Computed values

compound  symmetry  theory  ⟨ε2^inter⟩ (800–2500 nm)
HfPd8In2  C2/m, no. 12  DFT-r2SCAN  42